formula & space group & method & cohesive energy by diffusion Monte Carlo [eV per atom] & observed \\
\hline
Sc2Se3 & Fddd & diffusion Monte Carlo on cohesion (with LDA's fixed nodes) & 5.03 & cohesive energy 4.91 eV per atom (heats of formation) \\
Ba₂CaSi₄B₂O₁₄ & No. 121 & diffusion Monte Carlo on cohesion (with LDA's fixed nodes) & 6.50 & - \\
Na₃AlAs₂ & No. 72 & diffusion Monte Carlo on cohesion (with LDA's fixed nodes) & 2.73 & - \\
Ba₂S₃ & No. 109 & diffusion Monte Carlo on cohesion (with LDA's fixed nodes) & 4.36 & - \\